At the r2SCAN+U+rVV10 level, triclinic Tl2Hg2NiCl8 (P-1) shows a mean net atomic charge of Tl from Bader analysis of 0.77 e, a mean net atomic charge of Hg from Bader analysis of 0.89 e, a mean net atomic charge of Ni from Bader analysis of 1.15 e and a mean net atomic charge of Cl from Bader analysis of -0.56 e.

According to r2SCAN+rVV10, amorphous SiAlBaON (26.1 at.% Si, 10.3 at.% Al, 3.2 at.% Ba, 39.9 at.% O and 20.6 at.% N) (remark: a learned potential made the glass) has a harmonic lattice specific heat CV at 500 K of 0.844 J g⁻¹ K⁻¹ and a harmonic lattice specific heat CV at 600 K of 0.897 J g⁻¹ K⁻¹.

At the r2SCAN meta-GGA level, the (010) surface of K2CuP4O12 (Cc) (ending in 2 O over 2 P) shows an energy of filled surface states above the top of the valence band of 0.16 eV, a bulk CBM minus lowest unoccupied surface-state energy of 1.08 eV and a scalar surface stress ½ Tr f (positive if tensile) of 0.4 N/m.

At the r2SCAN+rVV10 with HSE06 band edges level, tetragonal InGaP2(001) [zincblende (100)] contacted by hexagonal Re(10-10) (remark: this method failed a lab check: a barrier's change between two metals on one substrate) shows a barrier height ΦBn of 0.754 eV and a barrier height ΦBp of 1.03 eV.